First-principles data

r²SCAN predicts that Mg1 Ru2 Y3 (space group P4/mmm) has a modulus of rigidity of 34.3 GPa, an elastic modulus of 88.2 GPa, a Poisson's ratio σ of 0.28, a density of 6.04 g/cm^3, a bulk modulus B of 64.7 GPa and a universal anisotropy of 0.61. r²SCAN gives Al1 Ba4 O8 Sb1 (space group Cmmm) a modulus of rigidity of 51.3 GPa, an elastic modulus of 132 GPa, a Poisson's ratio σ of 0.29, a density of 6.38 g/cm^3, a bulk modulus B of 104 GPa and a universal anisotropy of 0.44.